* Bi₂Te₃ (No. 164): GLLB-SC CBM effective mass 0.14 m_0 [lab value: Bi2Te3 (tetradymite, R-3m): electron mass = 0.58 m_e (density-of-states)]
* BaCa₃Ge₈ (No. 155), -1.5% axial strain in the [0001] direction: HSE theoretical band gap Eg 0.0 eV
* MgZrN2 (I41/amd), at 600 K: r²SCAN median mean free path of heat carriers 43 nm, median phonon group velocity (heat-carrying modes) 4.9 km s⁻¹, median relaxation time τ of the heat carriers 5.6 ps
* Zr3S2Se2Te2 (P3m1): DFT-LDA ΔHf -1.3 eV per atom
* MgZnHfO₄ (No. 74): GW (G0W0 from r2SCAN) theoretical band gap Eg 5.5 eV
* EuCuScSeS₂ (No. 63): r²SCAN energy above the convex hull 22 meV per atom, cohesive energy of the solid 4.86 eV per atom, theoretical density 5.37 g cm⁻³
* NiCoTe₄ (No. 10): r2SCAN+rVV10 stiffness coefficient c11 44.2 GPa, stiffness coefficient c12 29.1 GPa, stiffness coefficient c13 30.9 GPa, stiffness coefficient c22 131 GPa, stiffness coefficient c23 56.1 GPa, stiffness coefficient c33 134 GPa
* La₂CuSi (No. 38): r²SCAN closest Cu–Si contact distance 2.49 Å, closest La–Cu contact distance 3.09 Å, closest La–Si contact distance 3.15 Å
* (101̄0) Ta₂PdAl₃ surface (No. 194), slab thickness = 4.5 Å: HSE work function φ 4.4 eV
* BaYCuSe3 (Cmcm), Se vacancy, site 8f at 0 0.36 0.56: r2SCAN+rVV10 with HSE06 band edges (remark: further charges may be stable) no. of unpaired electrons for defect charge +2 0.00, no. of unpaired electrons for defect charge +1 1, no. of unpaired electrons for defect charge 0 0.00
* BaPtRhO₆ (No. 149): r²SCAN average Ba Bader charge 1.71 e, average Pt Bader charge 1.81 e, average Rh Bader charge 1.84 e, average O Bader charge -0.89 e
* SrPtPuO₆ (No. 163): r²SCAN theoretical direct band gap 0.81 eV, theoretical band-gap energy (incl. SOC) 0.69 eV